{"compound": "orthorhombic Zn2Ru5Te12", "space_group": "Pmn2_1", "system": "gap: HSE06, wavelength: 365, period: 100, width: 30, height: 100", "method": "r2SCAN+rVV10 with the gap of HSE06, with independent particles", "film refractive index at 365 nm": 4.13, "thin-film extinction coefficient (k) at λ = 365 nm": 2.34}
{"compound": "orthorhombic Zn2Mo5Te12", "space_group": "Fmm2", "system": "gap: HSE06, wavelength: 365, period: 100, width: 30, height: 150", "method": "r2SCAN+rVV10 with the gap of HSE06, with independent particles", "film refractive index at 365 nm": 3.73, "thin-film extinction coefficient (k) at λ = 365 nm": 1.62}